We ran DFT-r2SCAN on Rh<sub>4</sub>FeTiMg<sub>2</sub> (space group P4/mmm) and found that its field gradient Vzz (Rh) is -2.90 ×10²¹ V/m² and its field gradient's asymmetry (Rh) is 0.85.

We ran r²SCAN+rVV10 on ordered CdSe<sub>0.75</sub>S<sub>0.25</sub> (space group Pmn2<sub>1</sub>) (T = 300 K) and found that its lattice thermal conductivity within one 100 nm grain (a) is 2.1 W/(m K), its lattice thermal conductivity within one 100 nm grain (b) is 2.1 W/(m K) and its lattice thermal conductivity within one 100 nm grain (c) is 2.3 W/(m K).

We ran DFT-r2SCAN on Ta3VW2 (space group P4/mmm) and found that its formation energy is -0.07 eV/atom.

We ran r²SCAN with spin–orbit coupling on Ag2TeSe (space group Cm) (remark: The undoped crystal's own electrons and holes change the coefficient by 10 μV/K or more up to 10²¹ per cm³ at 300 K, up to 10²¹ at 600 K and up to 10²¹ at 900 K, and the second set's often at heavier doping and lower temperature too. Those values, of which some even have their sign reversed, hang on the overlap, and on giving electrons and holes the same relaxation time. r2SCAN can close a real gap. HSE06 gives these bands no gap) and found that its undoped conductivity over relaxation time (best conducting, 300 K) is 140 ×10¹⁸ per Ω m s, its undoped conductivity over relaxation time (best conducting, 600 K) is 140 ×10¹⁸ per Ω m s, its undoped conductivity over relaxation time (best conducting, 900 K) is 150 ×10¹⁸ per Ω m s, its undoped conductivity over relaxation time (second, 300 K) is 71 ×10¹⁸ per Ω m s, its undoped conductivity over relaxation time (second, 600 K) is 71 ×10¹⁸ per Ω m s and its undoped conductivity over relaxation time (second, 900 K) is 72 ×10¹⁸ per Ω m s.

We ran r²SCAN+rVV10 on BiAuCa<sub>2</sub> (space group Fm-3m) and found that its energy above hull is 41 meV/atom, its cohesive energy is 3.62 eV/atom, its density is 7.57 g/cm³ and its formation energy with spin-orbit coupling is -0.898 eV/atom.

When PtSr<sub>2</sub>Si<sub>2</sub> (space group C2/m) is calculated with DFT-r2SCAN, the elastic constant (C44) is 23.1 GPa, the elastic constant (C55) is 33.2 GPa, the elastic constant (C66) is 24.2 GPa, the elastic constant (C15) is 1.6 GPa, the elastic constant (C25) is 8.1 GPa and the elastic constant (C35) is -3.9 GPa.

When MnGaAlSe4 (space group I-4) is calculated with r²SCAN+rVV10, the largest spin moment within a sphere is 4.29 μB.

We ran DFT-r2SCAN on Sc2MgZn3 (space group P-3m1) and found that its resistivity times mean free path along worst axis is 12.4 ×10⁻¹⁶ Ω m².